compound	symmetry	system	theory	vacuum work function [eV]
Li2PdAl	F-43m, no. 216	(110) face	r2SCAN	3.84
Hf4AuGeN2	P-6m2, no. 187	(11-20) face, 6.4 Å thick	r2SCAN	3.60